DFT results

Ti4CrMoPt2 (P4/mmm) was studied in MS-B86bl (remark: doubtful: the cells may be in different spin or electronic states, so their differences needn't come from the stated change), where its cell volume V (Z = 1) equals 120.8 Å³. Mn3Ni (Pm-3m) was studied in DFT (r2SCAN) (remark: doubtful), where its volume of the conventional unit cell (4 atoms) equals 41.43 Å³ and its volume per atom equals 10.36 Å³. Within r2SCAN+rVV10, NiRe2O8 (P-3m1) is found to have a unit cell volume of 164.9 Å³ and a number of atoms in the cell of 11. TiNiGe (Pnma) was studied in DFT-PBEsol, where its cell volume (Z = 4) equals 161.7 Å³.